CaSi3 in I4/mmm by DFT-r2SCAN -> K0 61 GPa
alpha-zinc orthovanadate, (110)-oriented surface by DFT-r2SCAN -> surface formation energy 0.8 J m⁻²
GaZr3N in Cmcm, (010)-oriented surface, terminated by a half-occupied layer of Ga, with 2 Zr beneath by DFT-r2SCAN -> surface formation energy 2.1 J m⁻²
Mg7Au in Fm-3m, Li substituting for Mg (next to 12 Mg), 1 in 56 by DFT (LDA) (remark: doubtful) -> density of states N(E) averaged over approximately EF ± 0.4 eV 0.483 states/eV per atom
InSbSe in Pnma by r2SCAN+rVV10 -> formation energy per atom -0.4 eV/atom
AgCuPd6 in P4/mmm by DFT-r2SCAN -> elastic constant C11 202 GPa, elastic constant C12 152 GPa, elastic constant C13 147 GPa, elastic constant C33 205 GPa, elastic constant C44 72.9 GPa, elastic constant C66 75.0 GPa
CoMnZrSi2 in I-4m2 by DFT-r2SCAN -> real dielectric function ε1(633 nm) 1.4, absorptive part ε2 of the complex permittivity for 633 nm light 23
molybdite (molybdenum trioxide), temperature: 300 K by r2SCAN+rVV10 -> phonon frequency below which 50% of the heat is carried 89 cm-1, phonon frequency below which 90% of the heat is carried 398 cm-1